r²SCAN+rVV10 predicts that tetragonal SiS2 (I-42d) has a cell volume of 260.3 Å³, a number of formula units Z of 4 and a volume per atom of 21.69 Å³.